Simulation summary

Task: estimate the r2SCAN+rVV10 shifted to the HSE06 gap result for monoclinic Gd4Po3S4 in C2/m, no. 12.
Answer: static index of refraction (electronic only) 3.03, high-frequency relative permittivity 9.18, refractive index at a wavelength of 589 nm 3.49, double refraction at long wavelengths 0.677, optical birefringence at 589 nm 1.261 and optical absorption edge at 1 μm⁻¹ (direct transitions only) 1.66 eV

Q: What does r2SCAN shifted to the HSE06 gap with spin–orbit coupling give for rhombohedral AgNa4At5 in R-3m, no. 166?
A: The static index of refraction (electronic only) is 2.16, the high-frequency relative permittivity is 4.67, the refractive index at a wavelength of 589 nm is 2.36, the double refraction at long wavelengths is 0.019, the optical birefringence at 589 nm is 0.031 and the optical absorption edge at 1 μm⁻¹ (direct transitions only) is 2.26 eV.